First-principles data

- SrInGeH in P3m1: AM05 volume of the conventional unit cell (4 atoms) 85.35 Å³, volume per atom 21.34 Å³